Computed values

| Formula | Space group | System | Theory | Remark | Result |
|---|---|---|---|---|---|
| AlPtIrMn | I-4m2 | - | r²SCAN | - | absorptive part ε2 of the interband dielectric function averaged from 800 to 2500 nm 31 |
| AuZnCuO4 | Imma | - | HSE06 | - | theoretical bandgap energy 1.4 eV |
| Y2NiSi | Amm2 | - | HSE06 | without LO-TO splitting | top zone-centre optical mode 298 cm⁻¹ |
| hexagonal BN | - | beryllium incorporated on the boron sublattice paired with a missing nitrogen atom (Be_B–v_N) | HSE06 | - | complex binding energy for (Be_B–v_N) (q = +2) formed from Be_B (q = 0) + v_N (q = +1) + h⁺ (positive means attraction) 2.45 eV; complex binding energy for (Be_B–v_N) (q = 0) formed from Be_B (q = -1) + v_N (q = +1) (positive means attraction) 2.98 eV; complex binding energy for (Be_B–v_N) (q = -1) formed from Be_B (q = -1) + v_N (q = 0) (positive means attraction) 1.90 eV; complex binding energy for (Be_B–v_N) (q = -2) formed from Be_B (q = -1) + v_N (q = -1) (positive means attraction) 0.66 eV |
| BaMg4Ge3 | P4/mmm | - | r²SCAN | - | ε2^inter(3 eV) 25; ε2^inter(5 eV) 7.0 |
| Pb2LiBrCl4 | C2/m | - | r2SCAN+rVV10 shifted to the HSE06 gap | - | refractive index extrapolated to infinite wavelength 2.17; electronic contribution to the dielectric constant 4.70; refractive index n (λ = 589 nm) 2.26; optical anisotropy Δn in the long-wavelength limit 0.157; optical birefringence at 589 nm 0.188; νd 18 |
| Ba4C4BrCl | C2 | - | r²SCAN | - | mean bond length at the Br site for 6-fold coordination 3.420 Å; mean bond length at the Cl site for 6-fold coordination 3.376 Å |
| CuTl3Te2Se6 | C2/m | - | r2SCAN+rVV10 | - | unscreened plasma frequency 0.79 eV; Fermi-surface rms average of vF 3.33 ×10⁵ m/s; figure of merit ρ0λ 287 ×10⁻¹⁶ Ω m²; smallest intraband plasma frequency 0.69 eV; largest principal plasma frequency 0.88 eV; ρ0λ along the best axis 234 ×10⁻¹⁶ Ω m² |